{"formula": "KTlCl4", "sg": "P2_1/c", "xc": "r²SCAN", "net spin moment [μB/atom]": 0.0}
{"formula": "K2PdSe2", "sg": "Cmc2_1", "xc": "r²SCAN", "net spin moment [μB/atom]": 0.0}
{"formula": "CsFeVO4", "sg": "I-4", "xc": "r²SCAN", "net spin moment [μB/atom]": 0.6}
{"formula": "NiPoF6", "sg": "R-3", "xc": "r2SCAN+U", "net spin moment [μB/atom]": 0.0}
{"formula": "TiMoAs2", "sg": "Pmc2_1", "xc": "r²SCAN", "net spin moment [μB/atom]": 0.0}
{"formula": "CsSbS2", "sg": "P2_1/c", "xc": "r2SCAN+rVV10", "net spin moment [μB/atom]": 0.0}
{"formula": "Ce3GeO8", "sg": "I-42m", "xc": "r²SCAN", "net spin moment [μB/atom]": 0.0}
{"formula": "Ti2OsIr", "sg": "P4/mmm", "xc": "r²SCAN", "net spin moment [μB/atom]": 0.0}
{"formula": "LuCu5S4", "sg": "P2/c", "xc": "HSE06", "net spin moment [μB/atom]": 0.0}
{"formula": "Nb3VB4O16", "sg": "P-4m2", "xc": "r²SCAN", "net spin moment [μB/atom]": 0.0}
{"formula": "CsLiCdTe2", "sg": "I-4m2", "xc": "r²SCAN", "net spin moment [μB/atom]": 0.0}
{"formula": "AgTiF6", "sg": "Pmc2_1", "xc": "r2SCAN+U", "net spin moment [μB/atom]": 0.0}
{"formula": "barium fluorogermanate (BaGeF6)", "sg": "R-3m", "xc": "r2SCAN+rVV10", "net spin moment [μB/atom]": 0.0}
{"formula": "AgAuBr2", "sg": "C2/m", "xc": "r2SCAN+rVV10", "net spin moment [μB/atom]": 0.0}
{"formula": "LaBiO2Se", "sg": "Cmcm", "xc": "r2SCAN+rVV10", "net spin moment [μB/atom]": 0.0}
{"formula": "CsB2F7", "sg": "C2", "xc": "HSE06", "net spin moment [μB/atom]": 0.0}
{"formula": "In3PS2", "sg": "P3m1", "xc": "r2SCAN+rVV10", "net spin moment [μB/atom]": 0.0}
{"formula": "Ba4Cu2S3", "sg": "P-3m1", "xc": "PBE", "net spin moment [μB/atom]": 0.0}
{"formula": "CsZrCl3", "sg": "P-6m2", "xc": "r²SCAN", "net spin moment [μB/atom]": 0.0}
{"formula": "Mg3Ti2B10", "sg": "Cmmm", "xc": "PBE", "net spin moment [μB/atom]": 0.0}
{"formula": "CaLa2O4", "sg": "Fd-3m", "xc": "r²SCAN", "net spin moment [μB/atom]": 0.0}
{"formula": "La3TaSb5", "sg": "P63/mcm", "xc": "r²SCAN", "net spin moment [μB/atom]": 0.0}
{"formula": "calcium phosphinate (Ca(H2PO2)2)", "sg": "C2/c", "xc": "r²SCAN", "net spin moment [μB/atom]": 0.0}
{"formula": "PrRh2B2C", "sg": "I4/mmm", "xc": "r2SCAN+rVV10", "remark": "4f moments left out", "net spin moment [μB/atom]": 0.0}